According to r2SCAN, Cu5ZrSb [P4/mmm, #123] has a ΔE_f of 0.16 eV per atom.
According to HSE06, hexagonal FeInO3 [P63/mmc] has a calculated min. direct gap of 3.11 eV.
At the r2SCAN with HSE06 band edges level, a Sc interstitial in ScLu3O6 [R-3, #148] (in the growth that favours it most) shows a formation energy in the +3 charge state with the Fermi level at the valence band maximum of -9.52 eV, a formation energy in the +2 charge state with the Fermi level at the valence band maximum of -5.61 eV, a formation energy in the 0 charge state with the Fermi level at the valence band maximum of 4.13 eV, a formation energy in the -1 charge state with the Fermi level at the valence band maximum of 9.92 eV and a formation energy in the -2 charge state with the Fermi level at the valence band maximum of 16.35 eV.
At the r2SCAN level, Sc7NCl12 [R-3, #148] shows an elastic shear modulus of 25.7 GPa, an E of 61.5 GPa, a lateral contraction ratio ν of 0.20, a ρ_calc of 2.94 g/cm^3, a bulk modulus B of 33.8 GPa and an elastic anisotropy (universal index) of 0.07.
According to HSE06, Si on Zr's site next to interstitial H in monoclinic ZrO2 [P21/c] (remark: a level of Si_Zr–H_i may be missing; shallow levels aren't counted) has a highest charge state in which the defect is stable of 1 e and a lowest stable net charge of -1 e.
According to r2SCAN, the CrSr3N3 (0001) surface [P63/m, #176] (terminated by CrSr3N3 over CrSr3N3) has a specific surface energy of 0.73 J/m^2.
According to r2SCAN, Ru2CoCaB2 [Cmmm, #65] (remark: metallic, and in good metals electrons carry most of the heat) has a K/G of 1.90, a longitudinal sound velocity of 6.52 km/s, a speed of sound (transverse waves) of 3.62 km/s, an average acoustic velocity of 4.04 km/s, a Debye temperature of 517 K and a κ_ph,min of 1.4 W/m-K.
At the r2SCAN+rVV10 level, YSbAs2 [Pm] shows a bulk modulus of 61 GPa.
According to r2SCAN+rVV10, C6H6LiNO4 [P21/c, #14] has an electric field gradient (EFG) V_zz at lithium nuclei of -0.066 ×10²¹ V/m², an asymmetry parameter of the electric field gradient at Li of 0.43, a Li quadrupolar coupling constant C_Q (absolute value) of 0.064 MHz, a maximum lithium nuclear quadrupole resonance (NQR) frequency of 0.033 MHz, an electric field gradient (EFG) V_zz at nitrogen nuclei of 4.03 ×10²¹ V/m² and an asymmetry parameter of the electric field gradient at N of 0.05.
At the HSE06 level, CeCsSeS [P-6m2, #187] shows a calculated bandgap of 2.96 eV.
At the HSE06 level, SrTlClBr2 [P21/m] shows a calculated bandgap of 4.30 eV.
According to r2SCAN, AuNpP2O8 [P-1, #2] has an energy above the hull (EAH) of 84 meV/atom, a crystal binding energy relative to isolated atoms of 5.39 eV per atom, a ρ_calc of 4.97 g/cm^3 and a formation energy E_f calculated with spin–orbit coupling (SOC) of -2.297 eV per atom.
According to r2SCAN+U shifted to the HSE06 gap, Re2FeBa4O12 [C2/m, #12] has a RI (long-wavelength limit) of 2.45, an ε_inf of 5.99, a refractive index n (λ = 589 nm) of 2.16, a zero-frequency electronic birefringence Δn(0) of 0.181, a double refraction for 589 nm light of 0.586 and a threshold energy for direct absorption of 1 per micrometer of 1.38 eV.
At the r2SCAN level, Al2CdB28 [P1, #1] shows a B–B nearest-neighbor distance of 1.72 angstrom, a minimum aluminum–boron bond distance d_min of 2.04 angstrom and a minimum cadmium–boron bond distance d_min of 2.40 angstrom.
According to r2SCAN, In6RhBa [P4/mmm, #123] has a n(In 5p) per atom summed over filled states of 2.1 and an In 5p-band center vs. E_F (occupied states) of -2.95 eV.
According to r2SCAN+rVV10 shifted to the HSE06 gap, C10H18CuN2O8 [P21/c, #14] has a threshold energy for direct absorption of 1 per micrometer of 3.49 eV, a calculated optical absorption onset relative to E_g of 0.00 eV, a threshold energy for direct absorption of 10 per micrometer of 3.50 eV, a direct absorption coefficient at 589 nm of 0.00 per μm and an ideal solar cell efficiency η (thickness L = 0.5 μm, direct absorption) of 1.1 %.
According to r2SCAN, GaRuNiSc [F-43m, #216] has a minimum nickel–gallium bond distance d_min of 2.64 angstrom and a minimum scandium–ruthenium bond distance d_min of 2.64 angstrom.
According to r2SCAN+rVV10, LiF (100) (Fm-3m)/Y2MoO6 (100) (C2/c) has an ideal work of separation (W_sep) of 0.81 J/m^2, a shortest film–substrate distance of 1.95 angstrom and an interface dipole (ID) of -0.68 eV.
According to r2SCAN shifted to the HSE06 gap, Cu2FeSnS4 [I-42m] has a calculated optical absorption onset relative to E_g of 0.05 eV, a threshold energy for direct absorption of 10 per micrometer of 1.94 eV, a direct absorption coefficient at 589 nm of 20 per μm and an ideal solar cell efficiency η (thickness L = 0.5 μm, direct absorption) of 29.9 %.
At the SevenNet-0 (machine-learned potential) level, Nb2SrKO6 [P4/mmm, #123] shows an average volume per atom of 13.5 A^3/atom.
According to BLYP, PtRu4V5 [P4/mmm, #123] has a D(E) averaged from about 0.2 eV below to about 0.2 eV above E_F of 1.524 states/eV per atom, a spin polarisation in the vicinity of the Fermi level of 36.72 % and a max. atomic spin moment m_s of 0.958 μB.
At the r2SCAN level, RuSrSi [P4/nmm, #129] shows a small-sphere absorption in water over the 400–700 nm range of 21 μm²/μm³ and a small-sphere absorption in water over the 700–1350 nm range of 13 μm²/μm³.
According to HSE06, S_Si substitutional impurity at the NiSi2(111)∥Si(111) interface, type-A orientation (1.95×10¹⁴ per cm²) (remark: a lone dopant may differ; an idealized interface; the same calculation in r2SCAN failed its lab check) has an electron barrier height of 0.36 eV and a SBH for holes of 0.79 eV.
At the ensemble Monte Carlo (on r2SCAN's valleys corrected by HSE06) level, MgAg2GeS4 [I-4, #82] shows a percentage fall in electron velocity from its maximum on doubling the field of 25 %, a maximum electron drift velocity of 1.57 10⁷ cm/s, an electric field to reach 90% of the maximum electron drift velocity of 51 kV/cm, a Monte Carlo electron mobility along the field of 440 cm² V⁻¹ s⁻¹, an electron peak-velocity field of 71 kV/cm and a mean electron energy ⟨E⟩ (F = 100 kV/cm) of 0.339 eV.
At the TASK level, BeBON [P-6m2] shows a calculated energy difference ΔE_g between the smallest direct and fundamental band gaps in TASK of 0.00 eV.
At the r2SCAN level, PbTh [I41/amd, #141] shows an electric field gradient (EFG) V_zz at thorium nuclei of 16.4 ×10²¹ V/m², an asymmetry parameter of the electric field gradient at Th of 0.00, a Th quadrupolar coupling constant C_Q (absolute value) of 1237 MHz, a maximum thorium nuclear quadrupole resonance (NQR) frequency of 371 MHz, an electric field gradient (EFG) V_zz at lead nuclei of 43.7 ×10²¹ V/m² and an asymmetry parameter of the electric field gradient at Pb of 0.00.
At the r2SCAN level, Pt6La2SiB [I4mm, #107] shows an electric field gradient (EFG) V_zz at boron nuclei of -0.77 ×10²¹ V/m², an asymmetry parameter of the electric field gradient at B of 0.00, a B quadrupolar coupling constant C_Q (absolute value) of 0.760 MHz and a maximum boron nuclear quadrupole resonance (NQR) frequency of 0.380 MHz.
According to r2SCAN+rVV10, AgLiK2Se2 [Ibam, #72] has an electron effective mass of 0.26 mₑ.
At the HISS level, Cu2W3Ta [Cmmm, #65] (-1.5% uniaxial strain along [010]) shows a D(E) averaged from about 0.2 eV below to about 0.2 eV above E_F of 0.514 states/eV per atom, an elastic strain energy of 2.609 meV/atom and a uniaxial stress (tension positive) of -4.212 GPa.
According to HSE06, Mg2WCu3 [P4/mmm] has a D(E) averaged from about 0.2 eV below to about 0.2 eV above E_F of 0.360 states/eV per atom.
At the r2SCAN level, Ni4Th3Si4 [Immm, #71] shows an average volume per atom of 17.7 A^3/atom.
According to r2SCAN+rVV10, PtTiF6 [C2/m] has a hole density-of-states effective mass of 11 mₑ, a N_v at 300 K of 8.8e+20 cm⁻³ and an E(VB) − E(VB−1) of 0.22 eV.